According to PBEsol+D3(BJ), BiSbS2I2 (space group #26) has a unit cell volume of 325.3 Å³ and a number of formula units Z of 2.
According to r2SCAN, MgAgAs-type LuNiSb has a cell volume (Z = 4) of 242.2 Å³ and a volume per atom of 20.18 Å³.
According to PET-OMat-S (machine-learned potential), HoCsSe2 (space group #166) has a volume of the unit cell (hexagonal axes) of 392.9 Å³ and a number of formula units Z of 3.
According to PET-OMat-S (machine-learned potential), spinel Ni2GeO4 has a unit-cell volume of 575.0 Å³ and a number of formula units Z of 8.
According to r2SCAN, Ba4Ce3O9(O2) (space group #2) has a unit-cell volume (Z = 2) of 622.4 Å³.
According to HSE06, La3Al15Ge5O37 (space group #9) has a unit cell volume of 2466 Å³, a number of atoms in the cell of 240 and a volume per atom of 10.27 Å³.
According to PET-OMat-S (machine-learned potential), CoPtSi4 (space group R-3m) has a unit cell volume (hexagonal axes) of 522.8 Å³ and a number of atoms in the cell of 36.
According to r2SCAN, Hg3O2Cl2 (space group #199) has a unit cell volume (28 atoms) of 657.4 Å³.
According to r2SCAN, cubic Na3SbSe4 (space group #217) has a conventional cell volume of 421.4 Å³ and a number of atoms in the cell of 16.
At the LDA level, trigonal Te (space group P3221) shows a unit cell volume of 92.87 Å³, a number of atoms in the cell of 3 and a volume per atom of 30.96 Å³.
According to SCAN+rVV10, CdZnSnSe4 (space group #82) has a unit-cell volume (14 atoms) of 374.6 Å³.
At the SevenNet-l3i5 (machine-learned potential) level, GeSe2 (space group #43) shows a volume of the conventional unit cell of 2455 Å³ and a number of formula units Z of 24.